According to r²SCAN, VNbB (I4/mmm) has a volume of the unit cell of 144.6 Å³, a number of atoms in the cell of 12 and a volume per atom of 12.05 Å³.
According to r2SCAN+rVV10, zinc-blende ZnSe (F4̄3m) has a cell volume V (Z = 4) of 180.0 Å³ and a volume per atom of 22.50 Å³.
At the r2SCANh level, TaIn₆Bi₆AcBa₁₄O₄₂ (R3̄) shows a cell volume V (hexagonal axes) of 3205 Å³ and a number of atoms in the cell of 210.
At the r²SCAN level, GaPtSr (P2₁3) shows a unit-cell volume (12 atoms) of 301.3 Å³.